DFT results

At the r²SCAN+rVV10 level, triclinic C14H17ClN2 (P-1) shows a C 2p orbital occupancy per atom of 2.9, a centre of gravity of the occupied C 2p states with respect to the top of the valence band of -4.35 eV, a H 1s orbital occupancy per atom of 0.7, a centre of gravity of the occupied H 1s states with respect to the top of the valence band of -5.57 eV, a N 2p orbital occupancy per atom of 3.5 and a centre of gravity of the occupied N 2p states with respect to the top of the valence band of -6.13 eV. According to DFT-r2SCAN, rhombohedral CsBrO3 (R3m) has a Cs 5p orbital occupancy per atom of 6.0, a centre of gravity of the occupied Cs 5p states with respect to the top of the valence band of -5.63 eV, a Br 4p orbital occupancy per atom of 2.5, a centre of gravity of the occupied Br 4p states with respect to the top of the valence band of -5.65 eV, an O 2p orbital occupancy per atom of 4.8 and a centre of gravity of the occupied O 2p states with respect to the top of the valence band of -1.84 eV. At the r²SCAN+rVV10 level, cubic CdCs2GeCl6 (Fm-3m) shows a Cs 5p orbital occupancy per atom of 6.0, a centre of gravity of the occupied Cs 5p states with respect to the top of the valence band of -7.24 eV, a Cd 4d orbital occupancy per atom of 10, a centre of gravity of the occupied Cd 4d states with respect to the top of the valence band of -7.94 eV, a Ge 4s orbital occupancy per atom of 1.9 and a centre of gravity of the occupied Ge 4s states with respect to the top of the valence band of -5.94 eV. At the DFT-r2SCAN level, orthorhombic Sr-Pt-Au-Ga compound Sr2PtAuGa4 (Amm2) shows a Ga 4p orbital occupancy per atom of 2.4 and a band center ε_4p − E_F of occupied Ga states of -2.80 eV.